First-principles data

r2SCAN meta-GGA predicts that the 193Ir Mössbauer spectrum of Y2Ir2In3 intermetallic (C2/m, No. 12) has an Ir Mössbauer shift δ (w.r.t. Ir metal) of 0.47 mm/s. r2SCAN meta-GGA predicts that the 193Ir Mössbauer spectrum of Sc3Mg2Ir intermetallic (Cmmm, No. 65) has an Ir Mössbauer shift δ (w.r.t. Ir metal) of 1.82 mm/s. r2SCAN meta-GGA predicts that the 193Ir Mössbauer spectrum of NbV2Ir (Ama2) has an Ir Mössbauer shift δ (w.r.t. Ir metal) of 2.10 mm/s. r2SCAN+rVV10 gives the 193Ir Mössbauer spectrum of tantalum iridium telluride (Ta2IrTe6) (C2/m, No. 12) an Ir Mössbauer shift δ (w.r.t. Ir metal) of -0.53 mm/s. r2SCAN meta-GGA gives the 193Ir Mössbauer spectrum of La5IrIn2 intermetallic (Pbam, No. 55) an Ir Mössbauer shift δ (w.r.t. Ir metal) of 3.13 mm/s. r2SCAN meta-GGA gives the 193Ir Mössbauer spectrum of Zr3Ir intermetallic (I-42m, No. 121) an Ir Mössbauer shift δ (w.r.t. Ir metal) of 2.58 mm/s. r2SCAN meta-GGA gives the 193Ir Mössbauer spectrum of Zr4IrC2 (Cmcm) an Ir Mössbauer shift δ (w.r.t. Ir metal) of 2.62 mm/s. r2SCAN meta-GGA predicts that the 193Ir Mössbauer spectrum of ScIr2Ga intermetallic (Fm-3m, No. 225) has an Ir Mössbauer shift δ (w.r.t. Ir metal) of -0.53 mm/s and a Mössbauer quadrupole splitting of iridium of 0.00 mm/s. r2SCAN meta-GGA gives the 193Ir Mössbauer spectrum of TaRuRhIr intermetallic (Pmmm, No. 47) an Ir Mössbauer shift δ (w.r.t. Ir metal) of 1.07 mm/s. r2SCAN meta-GGA predicts that the 193Ir Mössbauer spectrum of V2IrGa intermetallic (Immm, No. 71) has an Ir Mössbauer shift δ (w.r.t. Ir metal) of 0.31 mm/s. r2SCAN meta-GGA predicts that the 193Ir Mössbauer spectrum of Sr2CaLaIr (P4/mmm) has an Ir Mössbauer shift δ (w.r.t. Ir metal) of 3.39 mm/s. r2SCAN meta-GGA gives the 193Ir Mössbauer spectrum of MgHfIrAl intermetallic (F-43m, No. 216) an Ir Mössbauer shift δ (w.r.t. Ir metal) of 0.88 mm/s and a Mössbauer quadrupole splitting of iridium of 0.00 mm/s. r2SCAN meta-GGA predicts that the 193Ir Mössbauer spectrum of TaIr2Pd intermetallic (P4/mmm, No. 123) has an Ir Mössbauer shift δ (w.r.t. Ir metal) of 0.36 mm/s. r2SCAN meta-GGA predicts that the 193Ir Mössbauer spectrum of Nb3IrPt2 intermetallic (P4/mmm, No. 123) has an Ir Mössbauer shift δ (w.r.t. Ir metal) of 1.18 mm/s. r2SCAN meta-GGA gives the 193Ir Mössbauer spectrum of Ba8IrPt2Au intermetallic (Cmmm, No. 65) an Ir Mössbauer shift δ (w.r.t. Ir metal) of 3.00 mm/s. r2SCAN meta-GGA predicts that the 193Ir Mössbauer spectrum of IrPd intermetallic (Pmmn, No. 59) has an Ir Mössbauer shift δ (w.r.t. Ir metal) of 0.20 mm/s. r2SCAN meta-GGA gives the 193Ir Mössbauer spectrum of vanadium iridium silicide (V12IrSi3) (Pmmm, No. 47) an Ir Mössbauer shift δ (w.r.t. Ir metal) of 2.65 mm/s. r2SCAN meta-GGA gives the 193Ir Mössbauer spectrum of Ca2Ir2Ge2B (C2/m, No. 12) an Ir Mössbauer shift δ (w.r.t. Ir metal) of 0.72 mm/s. r2SCAN meta-GGA predicts that the 193Ir Mössbauer spectrum of YSc2Ir intermetallic (Pnma, No. 62) has an Ir Mössbauer shift δ (w.r.t. Ir metal) of 2.78 mm/s. r2SCAN meta-GGA predicts that the 193Ir Mössbauer spectrum of Y2Ir intermetallic (Pnma, No. 62) has an Ir Mössbauer shift δ (w.r.t. Ir metal) of 2.37 mm/s. r2SCAN meta-GGA gives the 193Ir Mössbauer spectrum of HfCo4Ir (F-43m) an Ir Mössbauer shift δ (w.r.t. Ir metal) of 0.25 mm/s and a Mössbauer quadrupole splitting of iridium of 0.00 mm/s. r2SCAN meta-GGA gives the 193Ir Mössbauer spectrum of Mg8IrCu2 (C2/m) an Ir Mössbauer shift δ (w.r.t. Ir metal) of 0.64 mm/s. r2SCAN meta-GGA gives the 193Ir Mössbauer spectrum of La2Ir2In3 intermetallic (C2/m, No. 12) an Ir Mössbauer shift δ (w.r.t. Ir metal) of 0.59 mm/s. r2SCAN meta-GGA gives the 193Ir Mössbauer spectrum of Y4IrSn3 (Pmm2) an Ir Mössbauer shift δ (w.r.t. Ir metal) of 1.22 mm/s. r2SCAN meta-GGA predicts that the 193Ir Mössbauer spectrum of calcium platinum iridium oxide (CaPtIrO6) (P-31c, No. 163) has an Ir Mössbauer shift δ (w.r.t. Ir metal) of 0.63 mm/s. r2SCAN meta-GGA predicts that the 193Ir Mössbauer spectrum of SrIr2Ga2 intermetallic (Fddd, No. 70) has an Ir Mössbauer shift δ (w.r.t. Ir metal) of -0.04 mm/s. r2SCAN meta-GGA gives the 193Ir Mössbauer spectrum of Mo3Mn8Ir (P3m1) an Ir Mössbauer shift δ (w.r.t. Ir metal) of 0.38 mm/s. r2SCAN meta-GGA predicts that the 193Ir Mössbauer spectrum of Fe6CoIr intermetallic (P4/mmm, No. 123) has an Ir Mössbauer shift δ (w.r.t. Ir metal) of 0.89 mm/s. r2SCAN meta-GGA predicts that the 193Ir Mössbauer spectrum of YIrSb (Pnma) has an Ir Mössbauer shift δ (w.r.t. Ir metal) of -0.05 mm/s. r2SCAN meta-GGA gives the 193Ir Mössbauer spectrum of ScRhIr2B (P4/mmm) an Ir Mössbauer shift δ (w.r.t. Ir metal) of -0.18 mm/s. r2SCAN meta-GGA gives the 193Ir Mössbauer spectrum of LaIr4Zn8 intermetallic (I4/mmm, No. 139) an Ir Mössbauer shift δ (w.r.t. Ir metal) of -0.25 mm/s.